[DFT-r2SCAN] RhCo2 (C2/m): saturation magnetization = 1.57 T, degree of spin polarisation at the Fermi energy = -61 %
[DFT-r2SCAN] NiAuZn2 (P4/mmm): shear modulus μ = 27.9 GPa, Young's modulus = 78.8 GPa, Poisson ratio (ν) = 0.41, crystallographic density Dx = 11.8 g cm⁻³, bulk modulus under hydrostatic loading = 150 GPa, AU = 23
[r²SCAN+U] MgMn2P2O8F2 (P-1): electron effective mass me* at 5° to [11−1] = 2.1 m_e, electron effective mass me* at 17° to [1−10] = 36 m_e
[EAM (force field)] Ag3CuTi2 (P-6m2), under biaxial strain of -0.75% in the (11-20) plane: E(ε) − E(0) = 1.077 meV/atom, mean in-plane stress (negative in compression) = -1.385 GPa
[HSEsol] Al2NP (R3m), -3% biaxial strain in the (0001) plane: E(ε) − E(0) = 21.57 meV/atom, mean in-plane stress (negative in compression) = -7.922 GPa
[DFT-HSE06] Be4Hg2S3Se3 (P3m1): calculated band gap = 2.03 eV
[DFT-r2SCAN] Ag3LaP2S8 (C2/c): maximum phonon frequency = 580 1/cm, highest zone-center longitudinal optical phonon frequency = 578 1/cm, first moment of the normalized phonon density of states = 217 1/cm, TD derived from the average phonon frequency = 416 K, largest frequency gap in the phonon band structure = 102 1/cm, phonon zero-point energy EZP = 40.3 meV/atom
[DFT-r2SCAN] Be4BO4N (Cmc2_1): calculated band gap = 7.63 eV
[r²SCAN+rVV10 with HSE06 band edges] P2S7 (P2_1/c), F_S, 4e (0.45, 0.1, 0.62), under optimal growth conditions for forming this defect: E_form (EF at midgap) = 1.32 eV
[DFT (LDA)] ZnPd2Co (P4mm), under biaxial strain of +0.75% in the (001) plane: calculated band gap = 0.00 eV
[r²SCAN+rVV10] Rh: crystallographic density Dx = 12.58 g cm⁻³, E_coh = 5.82 eV atom⁻¹, Fermi-level density of states = 1.221 per eV per atom [experimental value: density 12.41 g/cm³ (at STP), cohesive energy 5.76 eV per atom (heat of sublimation)]
[DFT-PBEsol] ZnCd3S4 (P-43m), external pressure of 3 GPa: minimum optical phonon frequency ω_min at the Γ point (imaginary modes negative) = 47.88 1/cm, κl,avg (300 K) = 7.442 W m⁻¹ K⁻¹, isotopically pure lattice thermal conductivity κ_pure at 300 K, averaged over x, y and z = 7.726 W m⁻¹ K⁻¹
[DFT-r2SCAN] Sr2Au4AlGe3 (P-4m2): DOS at EF with SOC = 0.36 per eV per atom
[DFT-r2SCAN] CaRu4Sn6 (I-42m): average volume per atom = 21.2 Å^3/atom
[DFT-r2SCAN] Be3Cd4Si3O12Se (P-43n): electron effective mass m* = 0.42 m_e
[DFT-r2SCAN] V5FeRu2 (I4/mmm): volume dependence of the magnetic moment, ∂ln m/∂ln V = 7.78, bulk modulus under hydrostatic loading = 191 GPa